First-principles data

Compound & Symmetry & System & Method & Remark & Result \\
\hline
Ag2 F6 Sn1 & No. 136 & - & DFT (r2SCAN) & - & mean atoms-in-molecules (AIM) charge on Ag 0.83 e; mean atoms-in-molecules (AIM) charge on Sn 2.82 e; mean atoms-in-molecules (AIM) charge on F -0.75 e \\
thallium(0001) on top of potassium chloride (001) & - & - & r2SCAN+rVV10 & - & metal–substrate distance 3.48 Å \\
Cu1 Hg2 In1 Se4 & No. 8 & - & HSE06 with spin-orbit coupling where it matters, averaged at 300 K, over all directions & - & average hole effective mass (HSE06) 0.52 m_0 \\
HgCd2Te3 & Cc & - & r2SCAN+rVV10 & - & enthalpy of formation -0.39 eV atom⁻¹ \\
Au1 C1 Sc3 & No. 174 & - & DFT (r2SCAN) & - & average volume per atom 17.4 Å³/atom \\
t-HfO$_{2}$ & - & electrons & r2SCAN + SOC & - & Seebeck coefficient at 900 K and a carrier concentration of 1e+18 cm⁻³ -725 uV/K; Seebeck coefficient at 900 K and a carrier concentration of 1e+19 cm⁻³ -527 uV/K; Seebeck coefficient at 900 K and a carrier concentration of 1e+20 cm⁻³ -334 uV/K; Seebeck coefficient at 900 K and a carrier concentration of 1e+21 cm⁻³ -174 uV/K \\
Ag1 Pt1 Zr1 & No. 107 & in the unit cell of TiPtAg & PBEsol+SOC & - & calculated energy gap 0.00 eV \\
P4/mbm Ta3B2(111) on R3m InSe(0001) & - & - & r2SCAN+rVV10 with HSE06 band edges & this method failed a lab check: a barrier's change between two metals on one substrate & Φ$_{Bn}$ 0.617 eV; Φ$_{Bp}$ 0.507 eV \\
MoSi2-type Hf2Cu & I4/mmm & (103) surface, ending in Hf2Cu over Hf2Cu & DFT (r2SCAN) & - & outward shift δz of outer Hf atoms with respect to mid-slab -0.02 Å; outward shift δz of outer Cu atoms with respect to mid-slab -0.19 Å \\
Be8 Mo3 Re1 & No. 156 & - & DFT (r2SCAN) & - & average volume per atom 10.2 Å³/atom \\
Ge1 S1 Se5 Sn2 & No. 156 & - & PET-MAD-S 1.6+D3(BJ) (machine-learned potential) & - & C$_{44}$ 9.16 GPa; Voigt-Reuss-Hill Poisson ratio ν$_{VRH}$ 0.296 \\
amorphous In59Zn41 oxide & - & - & r2SCAN+rVV10 & a learned potential made the glass; this method failed its lab check; its conductivities tend to be low & AF thermal conductivity at 100 K 0.458 W/(m·K); AF thermal conductivity at 150 K 0.591 W/(m·K); AF thermal conductivity at 200 K 0.681 W/(m·K); AF thermal conductivity at 250 K 0.741 W/(m·K); AF thermal conductivity at 400 K 0.830 W/(m·K); AF thermal conductivity at 500 K 0.855 W/(m·K) \\